Formula & Symmetry & Theory & Result \\
\hline
triclinic Li$_{3}$Zn$_{2}$Al$_{7}$Sb$_{4}$Te$_{8}$ & P1 & r2SCAN+rVV10 & unit cell volume (24 atoms) 699.6 Å³ \\
Ag2HgSnTeSe3 & P1 & r2SCAN+rVV10 & conventional cell volume (Z = 1) 226.2 Å³ \\
tetragonal Sr2TiReO6 & P4/m, no. 83 & r2SCAN+U & cell volume (Z = 1) 122.3 Å³ \\
tetragonal Mg-Ru-Al compound Mg$_{2}$RuAl & P4mm & r²SCAN & unit cell volume (Z = 1) 68.32 Å³; volume per atom 17.08 Å³ \\
monoclinic Hg$_{2}$TiV$_{2}$S$_{6}$ (mercury titanium vanadium sulfide) & C2/m & r2SCAN+rVV10 & unit-cell volume 484.7 Å³; number of formula units Z 2 \\
monoclinic Y$_{3}$Ga$_{2}$InN$_{6}$ (yttrium gallium indium nitride) & Cm & GGA-PBEsol & unit cell volume (24 atoms) 302.5 Å³ \\
tetragonal In$_{4}$GaN$_{5}$ (indium gallium nitride) & I$\bar{4}$ & HSE & unit cell volume 291.1 Å³; number of formula units Z 2; volume per atom 14.55 Å³ \\
tetragonal perovskite SrHfO$_{3}$ & - & MACE-MPA-0 (machine-learned potential) & volume of the conventional unit cell 278.9 Å³; number of atoms in the cell 20 \\
tetragonal BaCo$_{2}$PAs & I4mm & LDA & unit cell volume 174.1 Å³; number of atoms in the cell 10; volume per atom 17.41 Å³ \\
Sn2CdBr6 & P-31m & rev-vdW-DF2 & unit cell volume 294.5 Å³; number of formula units Z 1; volume per atom 32.73 Å³ \\
monoclinic Hf-Fe-Be compound HfFe$_{6}$Be$_{6}$ & C2/m & r²SCAN & volume of the conventional unit cell 273.3 Å³; number of atoms in the cell 26; volume per atom 10.51 Å³ \\
trigonal BeCdHgTe$_{3}$ (beryllium cadmium mercury telluride) & P3m1 & LDA & unit-cell volume 174.1 Å³; number of formula units Z 1 \\
triclinic Sm$_{4}$(HO$_{2}$)(SeO$_{4}$)$_{4}$(OH)$_{3}$ & P1 & r2SCAN+rVV10 & unit cell volume 438.6 Å³; number of formula units Z 1 \\
trigonal Ca-Eu-Pt compound CaEu$_{2}$Pt$_{2}$ & P$\bar{3}$m1 & GGA-PBE & cell volume 151.3 Å³; number of atoms in the cell 5 \\
triclinic Li$_{4}$H$_{16}$AsP$_{3}$C$_{4}$O$_{12}$ & P1 & HSE06+D3 & conventional cell volume (Z = 1) 392.9 Å³ \\
rhombohedral ScMoN$_{2}$ (scandium molybdenum nitride) & R$\bar{3}$m & SCAN+rVV10 & unit cell volume (hexagonal axes) 125.1 Å³; number of formula units Z 3 \\